Simulation summary

r²SCAN+rVV10 run on CaHf3S6 (space group #141) finished: mean ε2 of the transitions between bands from 800 to 2500 nm = 5.0, mean absorption of a small sphere in water from 700 to 1350 nm = 20.7 μm² per μm³, mean absorption of a small sphere in water from 400 to 700 nm = 6.2 μm² per μm³